At the GGA-PBE level, MgRh7H2 (P4/mmm) shows a volume of the conventional unit cell (10 atoms) of 120.2 Å³.
According to rVV10, tetragonal CuH4WNS4 (#82) has a cell volume (Z = 2) of 351.0 Å³.
At the PET-OMat-S (machine-learned potential) level, cubic Rb (#229) shows a unit cell volume (2 atoms) of 180.4 Å³.
According to r²SCAN, orthorhombic Pd2Ga (#62) has a unit cell volume of 175.2 Å³ and a number of atoms in the cell of 12.
At the GGA-PBEsol level, cubic Co5NiS8 (#216) shows a unit-cell volume of 771.3 Å³, a number of atoms in the cell of 56 and a volume per atom of 13.77 Å³.
According to GGA-PBEsol, hexagonal CsCdBr3 has a unit cell volume (Z = 2) of 338.3 Å³ and a volume per atom of 33.83 Å³.
At the GGA-PBEsol level, SrTe2O6 (Cmcm) shows a cell volume of 506.4 Å³ and a number of formula units Z of 4.
At the r²SCAN level, Ba2Sr3(BO3)3Cl (Pnma) shows a cell volume of 1122 Å³ and a number of formula units Z of 4.
According to PET-MAD-S 1.6 (machine-learned potential), Ba4Te3O (Pm-3m) has a unit-cell volume of 316.1 Å³ and a number of atoms in the cell of 8.
According to bond-order (force field), ZnTe has a cell volume (Z = 4) of 219.1 Å³.
According to r²SCAN, MgVGe (P4/nmm) has a volume of the unit cell (6 atoms) of 99.66 Å³.
According to PET-OMAD-S (machine-learned potential), tetragonal Pb2Zn2SeTe3 (#115) has a unit-cell volume of 269.2 Å³, a number of atoms in the cell of 8 and a volume per atom of 33.65 Å³.
According to GGA-PBEsol, Co3Ni2Cu (P3m1) has a unit cell volume (6 atoms) of 63.20 Å³.
According to PW91, cubic KI (#221) has a unit cell volume of 81.26 Å³ and a number of atoms in the cell of 2.
According to PET-OMat-S (machine-learned potential), rhombohedral Sc2AsSb (#166) has a cell volume (hexagonal axes) of 276.0 Å³, a number of atoms in the cell of 12 and a volume per atom of 23.00 Å³.
At the r²SCAN level, cubic In4P3Sb (#215) shows a cell volume (8 atoms) of 223.4 Å³ and a volume per atom of 27.93 Å³.
According to rigid-ion Morse (force field), orthorhombic Zr2TiSiO8 (#65) has a conventional cell volume of 265.1 Å³ and a number of atoms in the cell of 24.
At the r²SCAN level, trigonal ScZrZn2Ga2 (#164) shows a cell volume V of 102.7 Å³ and a number of atoms in the cell of 6.
According to r²SCAN, cubic Zr2Co6B (#225) has a volume of the conventional unit cell (Z = 4) of 425.5 Å³.
According to SevenNet-l3i5 (machine-learned potential), TaVTi4Ga2 (I4/mmm) (remark: doubtful: it relaxed to a cell whose proportions differ from the given one's by over 8%) has a conventional cell volume of 258.2 Å³, a number of formula units Z of 2 and a volume per atom of 16.14 Å³.
At the r²SCAN level, rhombohedral CaTa11N12 (#155) shows a conventional cell volume (hexagonal axes) of 789.8 Å³ and a number of formula units Z of 3.
At the SevenNet-0 (machine-learned potential) level, cubic MgFeIr2 (#225) shows a unit cell volume of 225.4 Å³ and a number of formula units Z of 4.
According to r²SCAN, orthorhombic YNiTl (#51) has a unit-cell volume (Z = 6) of 371.0 Å³.
According to vdW-DF3-opt2, monoclinic Sc3Au2Zn2Ge2 (#8) has a cell volume V of 319.3 Å³ and a number of atoms in the cell of 18.
At the PET-MAD-S 1.6 (machine-learned potential) level, trigonal WTi3N4 (#164) shows a cell volume V (Z = 1) of 78.92 Å³.
According to MACE-MPA-0 (machine-learned potential), hexagonal HfSi2 (#191) has a unit cell volume (Z = 1) of 50.59 Å³.
At the GGA-PBEsol level, tetragonal GaIn4N5 (#119) shows a unit cell volume of 291.9 Å³ and a number of atoms in the cell of 20.
According to r²SCAN, trigonal BaLa2Cu (#164) has a unit cell volume (4 atoms) of 156.6 Å³.
At the r²SCAN level, K4Li2Pr4Bi5 (P-3m1) shows a cell volume V of 621.1 Å³ and a number of formula units Z of 1.
According to MACE-MPA-0 (machine-learned potential), CaNb2O6 (R3) has a conventional cell volume (hexagonal axes, 81 atoms) of 1113 Å³.
At the SevenNet-0 (machine-learned potential) level, tetragonal LaGaH4F2 (#139) shows a unit cell volume (Z = 2) of 280.0 Å³ and a volume per atom of 17.50 Å³.
According to r²SCAN, trigonal W2Ge (#164) has a unit cell volume of 47.96 Å³ and a number of formula units Z of 1.